DFT results

B2 TiCu by r2SCAN → total magnetic moment 1.00 μB/formula unit
HgGa₄As₄Te (space group #1) by r2SCAN+rVV10 → total spin moment 0.00 μB/formula unit